{"compound": "Y3Zn4Te", "space_group": "R-3m", "method": "r2SCAN", "net magnetic moment [μB per formula unit]": 0.00}